Calculated properties

crystal  space group  functional  DOS effective mass of electrons mde [m₀]  valence-band DOS effective mass [m₀]  smallest splitting between the lowest and next conduction bands near the conduction band minimum [eV]  electron effective mass in the lightest direction [m₀]  heaviest principal electron mass [m₀]  splitting between the spin-up and spin-down conduction band minima [eV]
ScWN3  R3c  DFT-r2SCAN  2.47  9.73  0.13  0.59  0.93  0.00